First-principles data

Q: What does r2SCAN's bands fitted to HSE06's (with spin-orbit coupling) give for MgZnAsI in R-3m (temperature: 900, bands: hse06, carriers: electrons, doping: 19)?
A: The SOC-included HSE06 gap of the input bands is 1.46 eV.

Q: What does DFT-HSE06 give for a random alloy of Mg0.35Zn0.65WO4 in P2/c?
A: The theoretical band gap is 4.55 eV.

Task: estimate the DFT-r2SCAN result for MgPt2Ga2 in Pmmn.
Answer: cell volume per atom 16.7 Å^3/atom

Q: What does DFT-HSE06 give for AgTiO(AsO4) in Pna21?
A: The theoretical band gap is 4.04 eV.

Task: estimate the DD-RSH-CAM result for Al incorporated on the Mg sublattice in SrMgB2O5 in P21/c.
Answer: (+1/-1) thermodynamic transition level above the valence band edge 7.27 eV and (+1/-1) thermodynamic transition level below the conduction band edge 1.72 eV

Q: What does r2SCAN with HSE06 band edges give for AuCu on AlGaN2(0001) (remark: this method failed its lab check)?
A: The electron injection barrier is 1.69 eV and the hole injection barrier is 2.50 eV.

Q: What does r2SCAN+rVV10 give for kermesite (Sb2OS2) in P-1?
A: The m_dh* is 2.3 m_e, the effective density of states in the valence band at room temperature is 8.8e+19 cm⁻³ and the ΔE(VB1–VB2) is 0.18 eV.

Q: What does DFT (LDA) give for Ho4BS3 in R-3m?
A: The incompressibility is 108 GPa.